Within r2SCAN, hexagonal Ga3RhBa2 in P63/mmc, hexagonal is found to have an electric field gradient Vzz at Ga of -8.15 ×10²¹ V/m², an asymmetry parameter η of the Ga EFG tensor of 0.60, an absolute value of eQV_zz/h at the gallium nucleus of 33.7 MHz and a max. NQR freq. (Ga) of 17.8 MHz.
monoclinic UCsO3Br in P21/m, monoclinic was studied in r2SCAN+rVV10, where its electric field gradient Vzz at Cs equals -6.25 ×10²¹ V/m², its asymmetry parameter η of the Cs EFG tensor equals 0.16, its absolute value of eQV_zz/h at the cesium nucleus equals 0.518 MHz, its max. NQR freq. (Cs) equals 0.111 MHz, its electric field gradient Vzz at U equals 59.9 ×10²¹ V/m² and its asymmetry parameter η of the U EFG tensor equals 0.84.
Within r2SCAN+rVV10, monoclinic Ir2RuLa6Br3 in C2/m, monoclinic is found to have an electric field gradient Vzz at Ru of -7.22 ×10²¹ V/m², an asymmetry parameter η of the Ru EFG tensor of 0.06, an absolute value of eQV_zz/h at the ruthenium nucleus of 80.3 MHz and a max. NQR freq. (Ru) of 24.1 MHz.
Cs3Tl3CaCl8 in R-3m was studied in r2SCAN+rVV10, where its electric field gradient Vzz at Ca equals 0.27 ×10²¹ V/m², its asymmetry parameter η of the Ca EFG tensor equals 0.00, its absolute value of eQV_zz/h at the calcium nucleus equals 0.265 MHz and its max. NQR freq. (Ca) equals 0.057 MHz.
Within r2SCAN, orthorhombic CuNbGe in Pnma, orthorhombic is found to have an electric field gradient Vzz at Nb of 2.57 ×10²¹ V/m², an asymmetry parameter η of the Nb EFG tensor of 0.52, an absolute value of eQV_zz/h at the niobium nucleus of 19.9 MHz, a max. NQR freq. (Nb) of 3.25 MHz, an electric field gradient Vzz at Cu of 1.06 ×10²¹ V/m² and an asymmetry parameter η of the Cu EFG tensor of 0.58.
monoclinic Se2O2F2 in C2, monoclinic was studied in r2SCAN+rVV10, where its electric field gradient Vzz at Se equals 43.2 ×10²¹ V/m², its asymmetry parameter η of the Se EFG tensor equals 0.69, its electric field gradient Vzz at O equals 14.4 ×10²¹ V/m², its asymmetry parameter η of the O EFG tensor equals 0.09, its absolute value of eQV_zz/h at the oxygen nucleus equals 8.94 MHz and its max. NQR freq. (O) equals 2.68 MHz.
tetragonal NiTi4Hf in P4/mmm, tetragonal was studied in r2SCAN, where its electric field gradient Vzz at Hf equals -8.28 ×10²¹ V/m², its asymmetry parameter η of the Hf EFG tensor equals 0.00, its absolute value of eQV_zz/h at the hafnium nucleus equals 675 MHz, its max. NQR freq. (Hf) equals 145 MHz, its electric field gradient Vzz at Ni equals -2.41 ×10²¹ V/m² and its asymmetry parameter η of the Ni EFG tensor equals 0.00.
Within r2SCAN, tetragonal GaInCo2Fe2Ti2 in P-4m2, tetragonal is found to have an electric field gradient Vzz at Fe of -2.27 ×10²¹ V/m², an asymmetry parameter η of the Fe EFG tensor of 0.85, an electric field gradient Vzz at Co of -0.93 ×10²¹ V/m², an asymmetry parameter η of the Co EFG tensor of 0.95, an absolute value of eQV_zz/h at the cobalt nucleus of 9.45 MHz and a max. NQR freq. (Co) of 1.83 MHz.
Within r2SCAN, hexagonal Al3FeZr3Ge2 in P-62m, hexagonal is found to have an electric field gradient Vzz at Al of -2.44 ×10²¹ V/m², an asymmetry parameter η of the Al EFG tensor of 0.17, an absolute value of eQV_zz/h at the aluminum nucleus of 8.64 MHz, a max. NQR freq. (Al) of 2.58 MHz, an electric field gradient Vzz at Ge of -4.99 ×10²¹ V/m² and an asymmetry parameter η of the Ge EFG tensor of 0.01.
Within r2SCAN, TaVSi in P4/nmm is found to have an electric field gradient Vzz at Ta of -15.8 ×10²¹ V/m², an asymmetry parameter η of the Ta EFG tensor of 0.00, an absolute value of eQV_zz/h at the tantalum nucleus of 1208 MHz, a max. NQR freq. (Ta) of 259 MHz, an electric field gradient Vzz at V of 1.86 ×10²¹ V/m² and an asymmetry parameter η of the V EFG tensor of 0.00.
tetragonal Pt2Ca5Sb in I4/mcm, tetragonal was studied in r2SCAN, where its electric field gradient Vzz at Sb equals 2.65 ×10²¹ V/m², its asymmetry parameter η of the Sb EFG tensor equals 0.00, its absolute value of eQV_zz/h at the antimony nucleus equals 34.8 MHz and its max. NQR freq. (Sb) equals 10.4 MHz.
Within r2SCAN+U, Cs4CaNp3O12 in Im-3m is found to have an electric field gradient Vzz at Cs of 7.61 ×10²¹ V/m², an asymmetry parameter η of the Cs EFG tensor of 0.00, an absolute value of eQV_zz/h at the cesium nucleus of 0.631 MHz, a max. NQR freq. (Cs) of 0.135 MHz and an electric field gradient Vzz at Ca of 0.00 ×10²¹ V/m².